## inverse spinel Zn2SnO4 [Imma], at 600 K
DFT (r2SCAN) results
frequency below which heat is carried (50%): 57 cm-1
frequency below which heat is carried (90%): 164 cm-1